Calculated properties

Compound	Space group	Case	Functional	Remark	Result
NiPtNb	Imm2, orthorhombic	-	DFT-LDA	-	min. optical phonon freq. at Γ (imag. as negative) 143.6 1/cm
AlScN<sub>2</sub>	R-3m, rhombohedral	-	r²SCAN	-	cell volume per atom 10 Å³/atom
HfSiC<sub>2</sub>	P3m1, trigonal	-	revPBE	-	harmonic mean of the directional hole effective masses 0.947 m0
Zn<sub>2</sub>CaSb<sub>2</sub>	P-3m1, trigonal	-1.5% biaxial strain parallel to (0001), zero out-of-plane strain	optB86b-vdW	-	DOS within ~0.2 eV of E<sub>F</sub> 0.035 states/eV per atom; total energy per atom referenced to zero strain 4.330 meV/atom; avg. in-plane stress (+ = tension) -1.920 GPa
ZnMgSe<sub>2</sub>	R-3m, rhombohedral	[11-20], [0001] shear strain component = +1.12%	GLLB-SC	doubtful	CBM effective mass 0.26 m0
NbZr<sub>2</sub>HfN<sub>4</sub>	I-4m2, tetragonal	-	SevenNet-l3i5 (machine-learned potential)	-	bulk modulus B 265 GPa
CrBa<sub>2</sub>CsTe<sub>4</sub>	C222<sub>1</sub>, orthorhombic	-	r²SCAN	-	cell volume per atom 40 Å³/atom
In<sub>2</sub>LuGaO<sub>6</sub>	R3, rhombohedral	-	GGA-PBEsol	doubtful	harmonic mean of the directional hole effective masses 2.086 m0